hybrid DFT (HSE06) predicts that ScAgSe2 in P-421m has a calculated minimum vertical band gap of 1.431 eV.
DFT (r2SCAN) predicts that BaBPO5 in P3221 has a principal component of the electric field gradient at the barium site of -11.2 ×10²¹ V/m², an EFG asymmetry (Ba) of 0.10, a magnitude of CQ(Ba) of 64.0 MHz, a highest nuclear quadrupole resonance frequency of barium of 32.0 MHz, a principal component of the electric field gradient at the boron site of -0.85 ×10²¹ V/m² and an EFG asymmetry (B) of 0.73.
the Boltzmann equation for a metal (on r2SCAN's electron-phonon coupling, with PBEsol's spin-orbit correction) predicts that RhMgTe in #216 (spin-orbit: if heavy) has an intrinsic (phonon-limited) resistivity ρ at 300 K of 22.69 μΩ cm, a r2SCAN electron-phonon resistivity at 300 K in the lowest-resistivity direction, including any SOC correction of 22.69 μΩ cm, a resistivity anisotropy ρ_max/ρ_min (r2SCAN, with any spin-orbit correction) of 1.00, a r2SCAN electron mean free path at 300 K, including any spin-orbit correction of 5.8 nm, a Drude momentum relaxation time of electrons at 300 K in r2SCAN, with any spin-orbit coupling correction included of 8.6 fs and a ρ(300 K) for 8 nm × 8 nm wire (r2SCAN, SOC-corrected where applicable) of 36.8 μΩ cm.
hybrid DFT (HSE06) gives CoSbSe in #31 a calculated min. direct gap of 0.73 eV, a calculated band gap with SOC of 0.21 eV and a calculated smallest direct gap including spin–orbit coupling (SOC) of 0.76 eV.
hybrid DFT (HSE06) predicts that Pb vacancy in Pb4O(BO3)(PO4) in P21/c (site 4e at 0.27 0.51 0.77) has an E(2-/3-) - E_VBM of 3.77 eV and an E_CBM - E(2-/3-) of 0.14 eV.
r2SCAN + SOC gives C13H11NO3S in P-1 a valence-band spin splitting Δv of 0.00 meV, a spin-splitting coefficient αVB of 0.00 eV Å, a CB spin splitting of 0.00 meV and a conduction-band spin-splitting constant α of 0.00 eV Å.
DFT (r2SCAN) gives Cu₂TlTe₂ in #139 (remark: metallic, and in good metals electrons carry most of the heat) a Pugh ratio (K/G) of 2.59, a longitudinal sound velocity vL of 2.64 km/s, a transverse sound velocity of 1.33 km/s, an average speed of sound of 1.49 km/s, a θD of 152 K and a minimum lattice thermal conductivity κ_min of 0.34 W m-1 K-1.
DFT (r2SCAN) predicts that the (101̄1) surface of V₆BaO₁₁ in #194 (terminated by a half layer of O, with V, BaO₂ and 3 V beneath and, on the other side, O-terminated, with a half layer of O and V beneath) has a γ_avg of 1.33 J/m2 and an average isotropic surface stress (positive = tensile) of 0.1 N/m.
DFT (r2SCAN) gives AgGdSi in #189 a max. atomic-sphere spin moment ms of 7.09 Bohr magnetons.
r2SCAN shifted to the HSE06 gap predicts that AmSbO4 in P21/c has a long-wavelength refractive index of 2.07, an optical permittivity ε_opt of 4.30, a n(589 nm) of 2.18, a double refraction at long wavelengths of 0.040, a birefringence Δn at 589 nm of 0.068 and an optical absorption edge at 1 μm⁻¹ (direct transitions only) of 2.41 eV.
DFT (PBEsol) gives PbCdGePAs in #1 a cell volume per atom of 24.3 Å³/atom.
DFT (PBEsol) gives Ti3MoN2 in Imm2 a transverse wave speed cT in a polycrystalline solid of 3.815 km/s and a Debye temperature from elastic constants of 552.1 K.
DFT (PBEsol) gives Sn2C in I-4m2 an electronic DOS in a window of about ±0.4 eV centered on the Fermi energy of 0.343 states/eV per atom and a highest zone-center phonon frequency of the computed cell of 627.1 cm⁻¹.
r2SCAN+rVV10 with HSE06 band edges gives monolayer phosphorene on TiN(110) (remark: the sheet didn't stay whole; this method failed a lab check: a barrier's change between two contacts, against spectra) an electron barrier height of 0.434 eV and a hole barrier height of 1.083 eV.
r2SCAN and r2SCAN+rVV10 predicts that InAlSe3 in Cmc21 has a static k value of 11.4.
DFT (r2SCAN) gives Cu8AlSi2 in Immm an average Cu Bader charge of -0.22 e, an average Al Bader charge of 1.62 e and an average Si Bader charge of 0.07 e.
r2SCAN+rVV10 with HSE06 band edges gives the P4/nmm LaCuOS(101)/I4/mmm Ba₄Sb₂O(001) heterojunction a valence band offset (LaCuOS relative to Ba₄Sb₂O) of -1.32 eV and a conduction band offset (LaCuOS relative to Ba₄Sb₂O) of 0.58 eV.
hybrid DFT (HSE06) gives a two-dimensional structure of Bi₂Sb₂Se₃Te₃ a cell length a of 4.200 Å, a lattice parameter b of 7.254 Å and a thickness d from the bottommost to the topmost atom of 7.617 Å.
DFT (r2SCAN) gives the (101) surface of Al₃Ti in #139 (Al-terminated, with Al, Ti, Al, Al, Al and Ti beneath) a workfunction of 4.30 eV.
DFT (PBEsol) predicts that Bi₂Ba₂O₂Se₃ in #12 has a static k value of 35.8.
r2SCAN+rVV10 gives InTl₂RbCl₆ in #148 an E_above_hull of 43 meV/atom, a cohesive energy (E_coh) of 3.15 eV per atom, a mass density of 4.37 g/cm^3 and a heat of formation with spin-orbit effects included of -1.504 eV per atom.
r2SCAN+rVV10 predicts that amorphous zirconium hafnium lanthanum magnesium oxide (Hf/(Zr+Hf+La+Mg) = 0.26, La/(Zr+Hf+La+Mg) = 0.26, Mg/(Zr+Hf+La+Mg) = 0.12) (remark: a learned potential made the glass; this method failed its lab check; its conductivities tend to be low) has a diffuson thermal conductivity (Allen-Feldman) at 300 K of 0.835 W m-1 K-1 and a thermal diffusivity α at 300 K of 0.348 mm²/s.
DFT (r2SCAN) gives Al₂IrLi in #225 a ⟨V_Bader⟩(Li) of 3.0 Å3, a ⟨V_Bader⟩(Ir) of 37.1 Å3 and a ⟨V_Bader⟩(Al) of 7.0 Å3.
BEEF-vdW predicts that a neutral zirconium-on-aluminum antisite in AlRuZr in #157 (supercell size: 27 atoms, reference: pure elements) (remark: doubtful: it includes the strain energy of another functional's geometry) has a formation enthalpy of 1.15 eV.